Mg3ZnO4 (Cm), Zn vacancy, in the growth that favours it most
functional: r2SCAN with HSE06 band edges
formation energy (EF = Eg/2): 3.46 eV

chalcopyrite zinc germanium diarsenide (I-42d, no. 122), missing Zn atom (v_{Zn}), optimal growth conditions for forming the defect
functional: r2SCAN with HSE06 band edges
formation energy (EF = Eg/2): 1.16 eV

Ag2GaAlO4 (P-3m1), Mg on Al's site, in equilibrium with the phases into which the crystal would decompose
functional: r2SCAN with HSE06 band edges
remark: further charges may be stable
formation energy (EF = Eg/2): 0.68 eV

w-BN (P63mc), Ge on B's site, in the growth that favours it most
functional: r2SCAN with HSE06 band edges
formation energy (EF = Eg/2): 5.43 eV

palladium thiophosphate (P-3m1, no. 164), O on the S site (O_{S}), defect at 2d (1/3, 2/3, 0.6), optimal synthesis conditions for its formation
functional: r2SCAN+rVV10 with HSE06 band edges
formation energy (EF = Eg/2): 0.30 eV

Bi2Se3 (C2/m), N on Se's site, site 4i at 0.17 0 0.14, in the growth that favours it most
functional: r2SCAN+rVV10 with HSE06 band edges
formation energy (EF = Eg/2): 3.05 eV

stannite CuZn2GaS4, Mg on the Cu site (Mg_{Cu}), optimal growth conditions for forming the defect
functional: r2SCAN with HSE06 band edges
formation energy (EF = Eg/2): 0.41 eV

stannite-type copper zinc tin selenide, missing Cu atom (v_{Cu}), optimal growth conditions for forming the defect
functional: r2SCAN with HSE06 band edges
formation energy (EF = Eg/2): 0.42 eV

strontium dihydroxide (Pnma, no. 62), Sr interstitial (Sr_{i}), optimal growth conditions for forming the defect
functional: r2SCAN with HSE06 band edges
remark: further charges may be stable
formation energy (EF = Eg/2): 1.41 eV

Cu2CdSnTe2S2 (Fmm2), N on S's site, in the growth that favours it most
functional: r2SCAN+rVV10 with HSE06 band edges
formation energy (EF = Eg/2): 2.73 eV

SbOF3 (P-1, no. 2), missing F atom (v_{F}), 2i site at (0.4, 0.13, 0.27), in equilibrium with the host's decomposition products
functional: r2SCAN+rVV10 with HSE06 band edges
formation energy (EF = Eg/2): 0.93 eV

zircon-type ZrSiO4, P on the Si site (P_{Si}), optimal growth conditions for forming the defect
functional: r2SCAN with HSE06 band edges
formation energy (EF = Eg/2): -0.80 eV

LiMg4Os2H13 (P63/mmc, no. 194), Li interstitial (Li_{i}), atomic chemical potentials pinned by the products of host decomposition
functional: r2SCAN with HSE06 band edges
remark: further charges may be stable
formation energy (EF = Eg/2): -0.43 eV

Ga4AsP3 (P-43m), interstitial P, in the growth that favours it most
functional: r2SCAN with HSE06 band edges
formation energy (EF = Eg/2): 3.59 eV

rhombohedral antimony(III) iodide (R-3, no. 148), Sn on the Sb site (Sn_{Sb}), atomic chemical potentials pinned by the products of host decomposition
functional: r2SCAN+rVV10 with HSE06 band edges
formation energy (EF = Eg/2): 0.03 eV

Sr2Zr3O8 (C2/m, no. 12), Al on the Zr site (Al_{Zr}), 2a site at x = 0, y = 0, z = 0, growth conditions giving the lowest defect formation energy
functional: r2SCAN with HSE06 band edges
remark: further charges may be stable
formation energy (EF = Eg/2): 0.77 eV

rutile SnO2 (P42/mnm), Pt on Sn's site, in the growth that favours it most
functional: r2SCAN with HSE06 band edges
formation energy (EF = Eg/2): 0.52 eV

Cu2CdGeSe2S2 (C2), Se vacancy, in the growth that favours it most
functional: r2SCAN with HSE06 band edges
remark: further charges may be stable
formation energy (EF = Eg/2): 1.51 eV

Ga2SiSe (I-42d, no. 122), Pm on the Ga site (Pm_{Ga}), optimal growth conditions for forming the defect
functional: r2SCAN with HSE06 band edges
formation energy (EF = Eg/2): 3.13 eV

MgB2C2 (Cmce, no. 64), Mg interstitial (Mg_{i}), optimal growth conditions for forming the defect
functional: r2SCAN with HSE06 band edges
remark: further charges may be stable
formation energy (EF = Eg/2): 0.18 eV

NdMoO4Br (P-1), Mo on Nd's site, site 2i at 0.1 0.36 0.23, in the growth that favours it most
functional: r2SCAN with HSE06 band edges
remark: further charges may be stable
formation energy (EF = Eg/2): 2.51 eV

CuSbS3 (R-3), Sb vacancy, in the growth that favours it most
functional: r2SCAN+rVV10 with HSE06 band edges
remark: further charges may be stable
formation energy (EF = Eg/2): 2.48 eV

TlHgGaF6 (P312, no. 149), antisite Ga on the Hg sublattice (Ga_{Hg}), optimal growth conditions for forming the defect
functional: r2SCAN with HSE06 band edges
remark: further charges may be stable
formation energy (EF = Eg/2): 0.57 eV

CdZn4Te4Se (Imm2, no. 44), missing Zn atom (v_{Zn}), defect at 4d (0, 0.4, 0.03), synthesis conditions under which it forms most readily
functional: r2SCAN+rVV10 with HSE06 band edges
remark: further charges may be stable
formation energy (EF = Eg/2): 0.65 eV

La2AgP2O (C2/m), P vacancy, site 4i at 0.45 0 0.55, in the growth that favours it most
functional: r2SCAN with HSE06 band edges
formation energy (EF = Eg/2): 1.40 eV

CsCdBr3 (P63/mmc), Cd on Cs's site, in the growth that favours it most
functional: r2SCAN+rVV10 with HSE06 band edges
formation energy (EF = Eg/2): 1.39 eV

LaCuS2 (P21/c, no. 14), antisite La on the Cu sublattice (La_{Cu}), optimal growth conditions for forming the defect
functional: r2SCAN with HSE06 band edges
formation energy (EF = Eg/2): 3.50 eV

Mg4Se3S (Pmn21, no. 31), N on the Se site (N_{Se}), 4b lattice site, (x, y, z) = (0.25, 0.33, 0.12), growth limit where this defect forms most easily
functional: r2SCAN+rVV10 with HSE06 band edges
formation energy (EF = Eg/2): 1.48 eV

Tb7RhI12 (R-3, no. 148), Se on the I site (Se_{I}), 18f site at (0.05, 0.18, 0.84), most favorable growth conditions for the defect
functional: r2SCAN+rVV10 with HSE06 band edges
formation energy (EF = Eg/2): 0.83 eV

Mg2CdZn2Te5 (I-4m2, no. 119), Li on the Zn site (Li_{Zn}), optimal growth conditions for forming the defect
functional: r2SCAN+rVV10 with HSE06 band edges
formation energy (EF = Eg/2): -0.03 eV

ScSb3Te6 (R-3m, no. 166), missing Sb atom (v_{Sb}), optimal growth conditions for forming the defect
functional: r2SCAN+rVV10 with HSE06 band edges
formation energy (EF = Eg/2): 0.60 eV

Y2ScN3 (P-3m1, no. 164), Ho on the Y site (Ho_{Y}), optimal growth conditions for forming the defect
functional: r2SCAN with HSE06 band edges
formation energy (EF = Eg/2): 0.05 eV